Simulation summary

Within DFT (PBEsol), hexagonal Ti4GaPb [P-6m2, no. 187] is found to have a conventional cell volume of 102.6 Å³, a number of formula units Z of 1 and a volume per atom of 17.10 Å³.
Within DFT (r2SCAN), tetragonal SrAg2Si2 [I4/mmm, no. 139] is found to have a conventional cell volume of 202.1 Å³ and a number of atoms in the cell of 10.
orthorhombic ordered Sn0.4Ge0.6Se0.2Te0.8 [Imm2, no. 44] was studied in DFT (r2SCAN), where its conventional cell volume equals 583.4 Å³ and its number of atoms in the cell equals 20.
rock-salt tantalum carbide [Fm-3m, no. 225] was studied in PBEsol+SOC, where its conventional cell volume equals 87.80 Å³ and its number of formula units Z equals 4.
Within PET-MAD-S 1.6 (machine-learned potential), tetragonal CaGaAlS4 [P4/nbm, no. 125] is found to have a conventional cell volume of 310.8 Å³ and a number of formula units Z of 2.
Within DFT (PBEsol), rhombohedral Ti3WRu4 [R-3m, no. 166] is found to have a conventional cell volume (hexagonal axes) of 342.5 Å³ and a number of formula units Z of 3.
Within DFT (r2SCAN), tetragonal silver metaborate (AgBO2) [I-42d, no. 122] is found to have a conventional cell volume of 148.0 Å³ and a number of formula units Z of 4.
Within PET-MAD-S 1.6 (machine-learned potential), AgF [I4/mmm] is found to have a conventional cell volume of 59.70 Å³ and a number of formula units Z of 2.
Ba2ZnUO6 [Fm-3m] was studied in hybrid DFT (HSE06), where its conventional cell volume equals 590.8 Å³ and its number of formula units Z equals 4.
Within BEEF-vdW, cubic Zr7AlN2 [Fm-3m, no. 225] is found to have a conventional cell volume of 742.3 Å³ and a number of atoms in the cell of 40.
tetragonal Ga2O2Se [I4/mmm, no. 139] was studied in AM05, where its conventional cell volume (10 atoms) equals 134.8 Å³.
rhombohedral ScGaAl2O6 [R3, no. 146] was studied in DFT (PBEsol), where its conventional cell volume (hexagonal axes) equals 284.3 Å³ and its number of formula units Z equals 3.